DFT results

Calculations on La3IrGe2 (lanthanum iridium germanide) [Pnma, #62] with r2SCAN yield a bulk modulus of 62 GPa. Calculations on NbO (niobium oxide) [Pm-3m, #221] with r2SCAN yield a bulk modulus of 260 GPa. With r2SCAN, we obtain for ScTi3Sn2N2 [P3m1] a bulk modulus of 138 GPa. With r2SCAN+rVV10, we obtain for C12H9FN2O [Cc, #9] a bulk modulus of 14 GPa. With r2SCAN, we obtain for TaNb2C2 (tantalum niobium carbide) [R-3m, #166] a bulk modulus of 264 GPa. With r2SCAN+rVV10, we obtain for CsRbMgGeTe4 [C2] a bulk modulus of 13 GPa. With r2SCAN, we obtain for ThSiO4 [P21/c, #14] a bulk modulus of 164 GPa. Calculations on Ca2MnF6 (calcium manganese fluoride) [P42/mnm, #136] with r2SCAN+U yield a bulk modulus of 79 GPa. With r2SCAN+rVV10, we obtain for (O2)Bi2F6 [Cmce] a bulk modulus of 24 GPa. With r2SCAN, we obtain for MgHfZrZn intermetallic [P4mm, #99] a bulk modulus of 81 GPa. With r2SCAN+U, we obtain for Ca2GaMoO6 (calcium gallium molybdenum oxide) [P21/c, #14] a bulk modulus of 180 GPa. With MACE-MPA-0 (machine-learned potential), we obtain for Sc2In3YP6 (scandium indium yttrium phosphide) [P3m1, #156] a bulk modulus of 86 GPa.